Calculated properties

Crystal; Space group; System; Method; Remark; Result; experiment
Co2MnSe4; Fd-3m, no. 227; -; r²SCAN; -; bulk modulus 86 GPa; -
In(101)/ZrO2(−111) (baddeleyite structure) stack; -; -; r2SCAN+rVV10; this method failed a lab check: a work of adhesion's change between two substrates; "W_sep 0.570 J m-2; adhesion energy W_ad (capped at twice the metal's surface energy) 0.572 J m-2; contact angle θ 83.8 degrees"; -
Pt3In2Bi; Cmcm; -; r²SCAN; -; "plasma energy ħω_p 4.99 eV; Fermi velocity v_F (rms) 7.48 ×10⁵ m/s; figure of merit ρ_0λ 15.9 ×10⁻¹⁶ Ω m²; smallest intraband plasma frequency 4.57 eV; ħω_p (max) 5.29 eV; product of resistivity and electron mean free path along the most favourable axis 14.4 ×10⁻¹⁶ Ω m²"; -
BaMg2P2; Fddd, no. 70; -; r²SCAN; -; "lowest zone-center optical phonon frequency (negative if imaginary) 44.43 cm^-1; mean κ_lat (T = 300 K) 2.014 W m-1 K-1; orientation-averaged phonon thermal conductivity at 300 K for isotopically pure material 2.034 W m-1 K-1"; -
Cr2GeO8Sn; C2/m, no. 12; -; r2SCAN+U; -; "valence-band effective DOS at 300 K 3.1e+19 cm⁻³; spacing between the uppermost valence band and the next one of like spin 0.37 eV; energy separation between the spin-up and spin-down valence-band maxima 0.52 eV"; -
BiCaO6Ru; P-31c, no. 163; at 600 K; r²SCAN; -; "median heat-carrier speed in the least thermally conductive direction 1.5 km s⁻¹; median phonon lifetime (heat-carrying modes, minimum-κ direction) 7.2 ps"; -
Ba2IrSi; P-3m1, no. 164; -; r²SCAN; -; "real part ε_1 of the complex permittivity for 633 nm light 3.8; absorptive part ε_2 of the complex permittivity for 633 nm light 13"; -
hexagonal N3W2; -; at 3 GPa; HSE06+D3(BJ); -; average volume per atom 10.4 A^3/atom; -
B2CaO6Th; R-3, no. 148; -; r2SCAN shifted to the HSE06 gap; -; "threshold energy for direct absorption of 1 per micrometer 6.97 eV; calculated blueshift of the absorption onset from the bandgap 0.16 eV; threshold energy for direct absorption of 10 per micrometer 7.23 eV; direct optical absorption coefficient α at λ = 589 nm 0.00 per μm; ideal PCE at 0.5 μm absorber thickness (direct transitions only) 0.0 %"; -
Mn3O2F4; C2/m; -; r2SCAN+U; -; "energy above the hull (EAH) 44 meV/atom; ρ 4.32 g/cm3"; -
C2HfTi; Pmmn, no. 59; -; LDA; doubtful: it includes the strain energy of another functional's geometry; heat of formation -0.97 eV per atom; -
rutile GeO2; P42/mnm, no. 136; interstitial vanadium diffusion, charge state +3, unpaired electrons: 2; HSE06; -; migration barrier along [0 0 1] 0.80 eV; -
AuGa2; Fm-3m, no. 225; -; optB86b-vdW; -; "shear modulus (isotropic average) 16.5 GPa; Young's modulus (isotropic average) 46.0 GPa; Poisson's ratio (polycrystalline average) 0.395; c11 86.7 GPa; c12 65.7 GPa; c13 65.7 GPa"; -
Sc5TiGa6; C2/m; -; r²SCAN; -; calculated E_g 0.00 eV; -
fcc Ar; -; +1.6% biaxial strain in the (111) plane; DSH; doubtful: the differences between the cells may be largely numerical noise or rounding; calculated smallest direct gap 14.76 eV; unstrained Ar (fcc, Fm-3m): band gap 14.2 eV
La4Ti3O12; R-3; La and Ti on each other's sites, charge: 0; r²SCAN; -; formation energy of a pair of neighbouring anti-site defects 2.92 eV; -
BiO(NO3); Aem2; -; r2SCAN+rVV10; -; "E_vac − E_CBM (monolayer) 5.12 eV; out-of-plane distance between a layer's outermost nuclei 8.99 angstrom; bulk interlayer spacing 9.43 angstrom; shortest interatomic distance between layers 2.78 angstrom"; -
B2BaSe6; Cmce, no. 64; neutral boron vacancy, B-rich; r²SCAN; -; energy of formation 2.08 eV; -
Ca3Cl2Fe2O5; I4/mmm, no. 139; -; r2SCAN+U+rVV10; -; electron effective mass m* 26.00 mₑ; -
Mo2N; R-3m, no. 166; -; HSE06; -; lowest zone-center optical phonon frequency (negative if imaginary) 131.4 cm^-1; -
Ca2GaRh5Si2; P4/mbm, no. 127; -; r²SCAN; -; bulk modulus 147 GPa; -
BaAl(BO3)F2; P-62c; -; r²SCAN; -; "energy above the hull (EAH) 0.0 meV/atom; energy of cohesion 6.21 eV per atom; ρ 4.47 g/cm3"; -
RhPdAs; F-43m; -; r²SCAN; -; "electron occupation of the 4d subshell per rhodium atom 8.3; band center ε_4d − E_F of occupied Rh states -2.95 eV; electron occupation of the 4d subshell per palladium atom 9.1; band center ε_4d − E_F of occupied Pd states -3.99 eV; electron occupation of the 4s subshell per arsenic atom 1.6; band center ε_4s − E_F of occupied As states -12.93 eV"; -
Ca2PtSn3; Fmmm; 119Sn Mössbauer spectrum; r²SCAN; -; ⟨δ⟩ relative to CaSnO3 or SnO2 1.89 mm/s; -